an optimally tuned hybrid (PBE-based) predicts that rhombohedral LuOCl [R$\bar{3}$m] has a tuned fraction of short-range exact exchange of 46.2 % and a quadratic spread of the Wannier function used to tune the functional of 1.46 Å².